Simulation summary

* Au1 In1 Te2 (001) [#121]: RPBE (remark: relaxed again to a c axis 10% longer than its try's) adsorption energy of COOH calculated with the RPBE functional 0.91 eV, adsorption energy of HCOO calculated with the RPBE functional 1.07 eV, ΔE_COOH* − ΔE_HCOO* calculated with RPBE -0.161 eV